Simulation summary

r2SCAN run on Sc3Ni2In4 in P-6 finished: energy above hull (E_hull) = 0.0 meV per atom, atomization energy per atom = 3.98 eV per atom, D(E_F) = 0.26 per eV per atom, band-structure Sommerfeld coefficient γ_band = 5.58 mJ/(mol K²), crystal density = 6.84 g cm⁻³
r2SCAN run on Sc₃IrPd₂Sn₃ in No. 189 finished: energy above hull (E_hull) = 0.0 meV per atom, atomization energy per atom = 5.02 eV per atom, D(E_F) = 0.35 per eV per atom, band-structure Sommerfeld coefficient γ_band = 7.47 mJ/(mol K²), crystal density = 8.56 g cm⁻³, formation energy with SOC = -0.883 eV per atom